Ca4Sb2N(100) surface (I4/mmm), d_slab = 11.8 Å
functional: TM
remark: doubtful: it includes the strain energy of another functional's geometry
γ_surf: 0.9 J m⁻²